Computed values

| crystal | space group | method | isotropic average of the lattice thermal conductivity tensor at room temperature [W/(m·K)] | Tr(κ_L)/3 at room temperature with zero isotopic mass variance [W/(m·K)] |
|---|---|---|---|---|
| Li3PS4 | P-43m | r²SCAN | 2.369 | 2.372 |